First-principles data

HSE06, as a correction to r2SCAN+rVV10 predicts that a (101̄4) slab of kutnohorite CaMn(CO₃)₂ has a surface HSE06 ionization potential of 6.45 eV and an electron affinity χ of the lowest-energy surface calculated with HSE06 of 1.00 eV. r2SCAN predicts that a (111) slab of Co3 Ni1 U4 (P4̄m2, No. 115) has a surface energy σ of 2.2 J/m^2. r2SCAN+rVV10 predicts that Cd1 Se4 Th5 (R3̄m, No. 166) has a modulus of elasticity in shear of 28 GPa and a Young's modulus E of 76 GPa. r2SCAN predicts that L12 PtNi₃ (Pm3̄m, No. 221) (+2% biaxial strain in the (110) plane) (remark: without LO-TO splitting) has a highest optical phonon frequency at Γ of 267 cm⁻¹. r2SCAN+rVV10 and r2SCAN predicts that In2 Se3 (I4₁md, No. 109) (remark: signs depend on the cell's orientation) has a piezoelectric tensor component e15 of -0.14 C m⁻², a piezoelectric tensor component e31 of -0.15 C m⁻² and a piezoelectric tensor component e33 of 0.10 C m⁻². AK13 predicts that Ca1 Mg2 S3 (P3̄m1, No. 164) has a computed VBM–CBM gap of 4.2 eV. r2SCAN with HSE06 band edges predicts that a Se-on-S antisite (Se_S) in Ag3 Au1 S1 Se1 (I2₁3, No. 199) (in the growth that favours it most) has a defect formation energy ΔH_D,q (q = 0, E_F = E_V) of 0.01 eV. r2SCAN gives Al1 Bi1 C2 Ti4 (P6̄m2, No. 187) a real dielectric function ε_1(633 nm) of -0.53 and an imaginary part of the dielectric function at 633 nm of 18.